{"compound": "alpha-elemental magnesium", "method": "DFT (PBE)", "DOS near E_F (about ±0.2 eV) [states/eV per atom]": 0.418, "mean Fermi speed [10⁵ m/s]": 9.971}
{"compound": "Hf₆OsSb₂", "space_group": "P6̄2m", "method": "PBEsol, fully quasi-harmonic", "mean linear thermal expansion coefficient at room temperature (full QHA, PBEsol) [×10⁻⁶ K⁻¹]": 9.4}
{"compound": "MgGe₂Sb₂S₂", "space_group": "P3̄m1", "method": "r2SCAN+rVV10", "ρ [g/cc]": 4.39, "cohesion energy [eV per atom]": 3.61}
{"compound": "CsMo₂O₂(PO₄)(P₂O₇)", "space_group": "P2/c", "method": "r2SCAN+U", "formation enthalpy [eV per atom]": -2.35}
{"compound": "BaFeGaSe4", "space_group": "P1", "method": "r2SCAN+rVV10", "computed energy band gap [eV]": 1.36}
{"compound": "yttrium orthoniobate", "space_group": "P2/c", "method": "DD-r2SCANH with spin-orbit coupling", "computed energy band gap [eV]": 5.80, "measured": "YNbO4 (C2/c): optical gap = 4.3 eV (luminescence excitation spectrum)"}
{"compound": "CuScSiSe₄", "space_group": "I4̄", "method": "r2SCAN+rVV10", "formation enthalpy [eV per atom]": -0.83}
{"compound": "CsCl-type CaPd", "method": "optB88-vdW", "DOS near E_F (about ±0.2 eV) [states/eV per atom]": 0.394}
{"compound": "Zr3Nb2Ga3", "space_group": "P63/mcm", "method": "DFT (PBEsol)", "computed energy band gap [eV]": 0.00}
{"compound": "cadmium monosulfide", "space_group": "P6₃/mmc", "method": "DFT (PBE)", "remark": "doubtful: it includes the strain energy of another functional's geometry", "total energy per atom referenced to the wurtzite (B4) structure [meV/atom]": 177.2}
{"compound": "GeCSi6", "space_group": "Pm", "system": "-4.5% biaxial strain in the (001) plane, other dimensions held", "method": "revPBE", "computed energy band gap [eV]": 0.00}
{"compound": "NiCu₂Zn", "space_group": "P4/mmm", "method": "PET-OMAD-S (machine-learned potential)", "remark": "without LO-TO splitting", "top zone-centre optical mode [1/cm]": 259}
{"compound": "LiTlHfTe3", "space_group": "Cmcm", "method": "r2SCAN meta-GGA", "remark": "without LO-TO splitting", "top zone-centre optical mode [1/cm]": 391}
{"compound": "infinite-layer SrFeO₂", "method": "r2SCAN meta-GGA", "DOS effective mass of electrons m_de [m0]": 0.515, "electron effective mass in the lightest direction [m0]": 0.162, "electron effective mass in the heaviest direction [m0]": 0.952, "vertical energy gap from the conduction band edge to the next band up [eV]": 1.29, "hole density-of-states effective mass [m0]": 5.464, "hole effective mass in the lightest direction [m0]": 0.545}
{"compound": "KMg₄As₃", "space_group": "P4/mmm", "method": "HSE06 hybrid DFT", "computed energy band gap [eV]": 1.55}
{"compound": "delta-TiH2", "space_group": "Fm-3m", "method": "PET-OMAD-S (machine-learned potential)", "lowest optical-branch frequency at the BZ center (negative for an imaginary mode) [1/cm]": 1183}